Simulation summary

Sr2In3Ga (space group Cm) | DFT (r2SCAN) | bulk elastic modulus: 41 GPa
ordered Cs<sub>0.5</sub>Na<sub>2.5</sub>As (space group Immm, No. 71) | DFT (r2SCAN) | bulk elastic modulus: 16 GPa